First-principles data

We ran r2SCAN+rVV10 on cotunnite-type lead bromide (PbBr2) (space group Pnma) and found that its constant-volume heat capacity at 50 K is 48.0 J/(mol K), its constant-volume heat capacity at 100 K is 65.7 J/(mol K), its constant-volume heat capacity at 200 K is 72.3 J/(mol K), its constant-volume heat capacity at 298 K is 73.8 J/(mol K), its constant-volume heat capacity at 600 K is 74.4 J/(mol K) and its constant-volume heat capacity at 1000 K is 74.7 J/(mol K). Measurements on PbBr2 (Pnma) find a heat capacity of 79.6 J/(mol K) (298.15 K).
We ran PET-MAD, by thermodynamic integration on B3 beryllium selenide (BeSe) and found that its melting temperature from a universal interatomic potential is 1827 K, its latent heat of fusion (universal MLIP) is 60.8 kJ/mol and its volume change on melting (universal potential) is 31.6 %.
When MnRhO4 (space group Cmmm) is calculated with r2SCAN+U, the energy above the hull (EAH) is 35 meV per atom, the density of states at the Fermi level is 0.30 per eV per atom, the bare linear specific-heat coefficient γb is 4.20 mJ/(mol K²) and the mass density is 6.21 g/cm^3.
We ran PBEsol+DMFT on Ti3SiO (space group Cmcm) and found that its electronic specific-heat coefficient γ is 5.855 mJ/(mol K²).
When MgMoRh6 (space group P4/mmm) is calculated with r2SCAN meta-GGA, the energy above the hull (EAH) is 24 meV per atom, the energy of cohesion is 5.26 eV per atom, the density of states at the Fermi level is 1.03 per eV per atom, the bare linear specific-heat coefficient γb is 19.52 mJ/(mol K²) and the mass density is 10.83 g/cm^3.
We ran r2SCAN+rVV10 on AuInTe2 (space group I-42m) and found that its phonon entropy at 50 K is 48.0 J/(mol K), its phonon entropy at 100 K is 96.0 J/(mol K), its phonon entropy at 200 K is 157.6 J/(mol K), its phonon entropy at 298 K is 196.0 J/(mol K), its phonon entropy at 600 K is 264.8 J/(mol K) and its phonon entropy at 1000 K is 315.6 J/(mol K).
We ran r2SCAN meta-GGA on Nb6RhPd (space group I4/mmm) and found that its energy above the hull (EAH) is 83 meV per atom, its energy of cohesion is 6.19 eV per atom, its density of states at the Fermi level is 1.04 per eV per atom, its bare linear specific-heat coefficient γb is 19.60 mJ/(mol K²) and its mass density is 9.30 g/cm^3.
When Mo2FeNi3 (space group P6_3/mmc) is calculated with r2SCAN meta-GGA, the energy above the hull (EAH) is 84 meV per atom, the energy of cohesion is 4.98 eV per atom, the density of states at the Fermi level is 0.61 per eV per atom, the bare linear specific-heat coefficient γb is 8.70 mJ/(mol K²) and the mass density is 9.50 g/cm^3.
When V25O32 (space group P1) is calculated with r2SCAN+U, quasi-harmonic to first order, at constant pressure, with the electrons' part, if any, the r2SCAN+U isobaric heat capacity at 300 K is 1100 J/(mol K).
When Y4GeTe4 (space group C2/m) is calculated with r2SCAN+rVV10, the constant-volume heat capacity at 50 K is 95.4 J/(mol K), the constant-volume heat capacity at 100 K is 171.9 J/(mol K), the constant-volume heat capacity at 200 K is 208.8 J/(mol K), the constant-volume heat capacity at 298 K is 216.9 J/(mol K), the constant-volume heat capacity at 600 K is 222.3 J/(mol K) and the constant-volume heat capacity at 1000 K is 224.1 J/(mol K).
We ran r2SCAN meta-GGA on Sc4HfN5 (space group Immm) and found that its energy above the hull (EAH) is 6 meV per atom, its energy of cohesion is 6.83 eV per atom, its density of states at the Fermi level is 0.13 per eV per atom, its bare linear specific-heat coefficient γb is 3.2 mJ/(mol K²), its mass density is 6.25 g/cm^3 and its SOC-corrected formation energy is -2.184 eV per atom.
We ran r2SCAN meta-GGA on ZrMn2P2 (space group I4/mmm) and found that its energy above the hull (EAH) is 171 meV per atom, its energy of cohesion is 4.57 eV per atom, its density of states at the Fermi level is 0.42 per eV per atom, its bare linear specific-heat coefficient γb is 5.00 mJ/(mol K²) and its mass density is 6.41 g/cm^3.
When Ta2CoIr5 (space group Amm2) is calculated with r2SCAN meta-GGA, the energy above the hull (EAH) is 11 meV per atom, the energy of cohesion is 7.67 eV per atom, the density of states at the Fermi level is 0.36 per eV per atom, the bare linear specific-heat coefficient γb is 6.80 mJ/(mol K²), the mass density is 19.81 g/cm^3 and the SOC-corrected formation energy is -0.637 eV per atom.
We ran r2SCAN meta-GGA on ZrFeP (space group P4/nmm) and found that its energy above the hull (EAH) is 8 meV per atom, its energy of cohesion is 5.61 eV per atom, its density of states at the Fermi level is 0.27 per eV per atom, its bare linear specific-heat coefficient γb is 1.92 mJ/(mol K²) and its mass density is 6.67 g/cm^3.
When Ti3InB (space group Pm-3m) is calculated with r2SCAN meta-GGA, the energy above the hull (EAH) is 21 meV per atom, the energy of cohesion is 5.00 eV per atom, the density of states at the Fermi level is 0.29 per eV per atom, the bare linear specific-heat coefficient γb is 3.40 mJ/(mol K²) and the mass density is 5.54 g/cm^3.
We ran PBEsol+DMFT on Ti2S (space group P6_3/mmc) (fixed Hf2S cell) and found that its electronic specific-heat coefficient γ is 7.539 mJ/(mol K²).
When HfCo6Ga5 (space group Cmmm) is calculated with PBEsol+DMFT, the electronic specific-heat coefficient γ is 39.16 mJ/(mol K²).
We ran r2SCAN meta-GGA on Pd7Pt4Ag (space group P-3m1) and found that its energy above the hull (EAH) is 16 meV per atom, its energy of cohesion is 4.55 eV per atom, its density of states at the Fermi level is 1.46 per eV per atom, its bare linear specific-heat coefficient γb is 41.3 mJ/(mol K²), its mass density is 14.87 g/cm^3 and its SOC-corrected formation energy is -0.032 eV per atom.
We ran PBEsol+DMFT on MgLaNi2P2 (space group P-3m1) and found that its electronic specific-heat coefficient γ is 8.178 mJ/(mol K²).
We ran r2SCAN meta-GGA on Y4Mg3Ga (space group P4/mmm) and found that its energy above the hull (EAH) is 30 meV per atom, its energy of cohesion is 3.31 eV per atom, its density of states at the Fermi level is 0.69 per eV per atom, its bare linear specific-heat coefficient γb is 12.96 mJ/(mol K²) and its mass density is 3.93 g/cm^3.
When Nb2Co7 (space group Fmmm) is calculated with r2SCAN meta-GGA, the energy above the hull (EAH) is 11 meV per atom, the energy of cohesion is 5.15 eV per atom, the density of states at the Fermi level is 1.00 per eV per atom, the bare linear specific-heat coefficient γb is 21.15 mJ/(mol K²) and the mass density is 9.03 g/cm^3.
When HfCoNiGa (space group Imm2) is calculated with PBEsol+DMFT, the electronic specific-heat coefficient γ is 13.000 mJ/(mol K²).
When CoMo3 (space group Immm) (+1% [001] uniaxial strain) is calculated with PBEsol+DMFT, the electronic specific-heat coefficient γ is 26.324 mJ/(mol K²).
When BaSrCuO3 (space group C2/m) is calculated with r2SCAN meta-GGA, the constant-volume heat capacity at 50 K is 27.6 J/(mol K), the constant-volume heat capacity at 100 K is 69.0 J/(mol K), the constant-volume heat capacity at 200 K is 113.4 J/(mol K), the constant-volume heat capacity at 298 K is 130.8 J/(mol K), the constant-volume heat capacity at 600 K is 144.6 J/(mol K) and the constant-volume heat capacity at 1000 K is 147.6 J/(mol K).
When ZrNi5P (space group P4/mmm) is calculated with r2SCAN meta-GGA, the energy above the hull (EAH) is 98 meV per atom, the energy of cohesion is 5.08 eV per atom, the density of states at the Fermi level is 0.50 per eV per atom, the bare linear specific-heat coefficient γb is 8.19 mJ/(mol K²) and the mass density is 7.96 g/cm^3.
When Ca2CrN2 (space group C2/m) is calculated with PBEsol+DMFT, the electronic specific-heat coefficient γ is 6.880 mJ/(mol K²).
We ran r2SCAN meta-GGA on Al2S2Se (space group Imm2) and found that its lowest zone-center optical phonon frequency (negative if imaginary) is 64.41 cm⁻¹, its αV/3 (300 K) is 7.693 ×10⁻⁶ K⁻¹, its Grüneisen coefficient at a temperature of 300 K is 0.516, its Cp at 300 K is 107.10 J/(mol K) and its entropy at 298.15 K is 129.15 J/(mol K).
We ran PBEsol+DMFT on Ta7Mo (space group P4/mmm) and found that its electronic specific-heat coefficient γ is 22.816 mJ/(mol K²).
We ran PBEsol+DMFT on the (101) surface of Cu2SiSe4 (space group I-42m) (4.7 Å film) and found that its electronic specific-heat coefficient γ is 20.629 mJ/(mol K²).
We ran r2SCAN meta-GGA on SnSiS4 (space group I-4) and found that its lowest zone-center optical phonon frequency (negative if imaginary) is 95.74 cm⁻¹, its αV/3 (300 K) is 11.88 ×10⁻⁶ K⁻¹, its Grüneisen coefficient at a temperature of 300 K is 0.511, its Cp at 300 K is 129.06 J/(mol K) and its entropy at 298.15 K is 168.72 J/(mol K).
We ran r2SCAN meta-GGA on PtCu7 (space group Fm-3m) and found that its energy above the hull (EAH) is 0.0 meV per atom, its energy of cohesion is 4.21 eV per atom, its density of states at the Fermi level is 0.24 per eV per atom, its bare linear specific-heat coefficient γb is 4.56 mJ/(mol K²), its mass density is 11.04 g/cm^3 and its SOC-corrected formation energy is -0.085 eV per atom.
When ThCr2Si2-type ScCo2Si2 is calculated with r2SCAN meta-GGA, the constant-volume heat capacity at 50 K is 11.5 J/(mol K), the constant-volume heat capacity at 100 K is 45.0 J/(mol K), the constant-volume heat capacity at 200 K is 88.0 J/(mol K), the constant-volume heat capacity at 298 K is 105.5 J/(mol K), the constant-volume heat capacity at 600 K is 119.5 J/(mol K) and the constant-volume heat capacity at 1000 K is 122.5 J/(mol K).